DFT results

| Compound | Theory | Work of separation [J/m²] | Shortest distance across [Å] | Interface dipole [eV] |
|---|---|---|---|---|
| monoclinic InTaO4(110)/c-BN(110) stack | r2SCAN+rVV10 | 1.83 | 1.48 | -1.52 |